Calculated properties

DFT-HSE06 predicts that orthorhombic In₂Te₃ (indium(III) telluride) (Imm2) has an E_f of -0.43 eV atom⁻¹. Experiment gives In2Te3 (F-43m) a formation enthalpy of -192 kJ/mol.
MS-PBEl gives Cr4Mn3Ru (Pmmm) an E_f of 0.23 eV atom⁻¹.
AM05 gives hexagonal NaInBiH (P6₃mc) (remark: doubtful: it includes the strain energy of another functional's geometry) an E_f of -0.11 eV atom⁻¹.
DFT-HSE06 gives monoclinic TaNb₃PN₃ (Cm) an E_f of -1.03 eV atom⁻¹.
r²SCAN+rVV10 gives orthorhombic Ba₂BiInS₅ (Cmc2₁) an E_f of -1.52 eV atom⁻¹.
RPA@r²SCAN predicts that tetragonal TiCu₂Al (P4mm) has an E_f of -0.20 eV atom⁻¹.
DFT-r2SCAN gives trigonal Ir₂Pt (P-3m1) an E_f of 0.05 eV atom⁻¹.
AM05 predicts that orthorhombic Ca₂CdPBi (Cmc2₁) (remark: doubtful: it includes the strain energy of another functional's geometry) has an E_f of -0.75 eV atom⁻¹.